formula; symmetry; method; result
wurtzite gallium nitride; P63mc; GGA-PBE; "unit cell volume 47.06 Å³; number of formula units Z 2"
ScCu4In; F-43m; TM; "unit-cell volume (24 atoms) 338.6 Å³; volume per atom 14.11 Å³"
LaAl2Ge2; P-3m1; GGA-PBE; conventional cell volume (Z = 1) 114.0 Å³
lithium metasilicate (Li2SiO3); Cmc21; r2SCAN+rVV10; "unit cell volume 231.6 Å³; number of atoms in the cell 24; volume per atom 9.650 Å³"
ThPt3; Pm-3m; LDA; unit cell volume (Z = 1) 71.66 Å³
NaRhSSe; R3m; LDA; unit cell volume (hexagonal axes, Z = 3) 222.2 Å³
CaLaBiHfO6; R3; r²SCAN; "cell volume V (hexagonal axes) 446.1 Å³; number of atoms in the cell 30; volume per atom 14.87 Å³"
TiHfGe2Si2; C2; SevenNet-l3i5 (machine-learned potential); unit cell volume (12 atoms) 193.8 Å³
MoSTe; R3m; LDA; "unit-cell volume (hexagonal axes) 182.8 Å³; number of atoms in the cell 9"
2H-silicon carbide; -; BLYP; cell volume V (Z = 2) 44.00 Å³
ZrVC; Cmmm; PET-MAD-S 1.6 (machine-learned potential); "unit cell volume 167.3 Å³; number of atoms in the cell 12; volume per atom 13.94 Å³"
SrLaTi2O6; P4/mmm; GGA-PBEsol; conventional cell volume (Z = 1) 119.1 Å³
Ba2TlNbO6; Fm-3m; MACE-MPA-0 (machine-learned potential); "volume of the unit cell 629.3 Å³; number of formula units Z 4"
RbKZnO2; I4mm; N12; conventional cell volume (10 atoms) 217.9 Å³
Hg4Zn4Se3STe4; Pm; GGA-PBE; unit cell volume (16 atoms) 472.4 Å³
Rh4S3OCl4; P3m1; r2SCAN+rVV10; unit cell volume (Z = 1) 219.5 Å³
eta2-AlCu; C2/m; PET-OMAD-S (machine-learned potential); "cell volume 271.9 Å³; number of atoms in the cell 20"
LuBiO4; C2/c; r²SCAN; cell volume V (24 atoms) 305.2 Å³
Sc2Al3BN6; Cm; GGA-PBE; cell volume V (24 atoms) 261.9 Å³
AlSi4C4N; Cmc21; HSE; unit cell volume (40 atoms) 412.4 Å³
Cs2NpO2(SO4)2; P21/c; r²SCAN; "unit cell volume 1091 Å³; number of atoms in the cell 60; volume per atom 18.19 Å³"
Y12Re5C15; P-62m; r²SCAN; conventional cell volume (32 atoms) 509.1 Å³
Ca2NdN2Cl; P-3m1; vdW-DF-cx; cell volume (Z = 1) 107.9 Å³
Cs2CoS2; Ibam; GGA-PBE; volume of the conventional unit cell (20 atoms) 643.8 Å³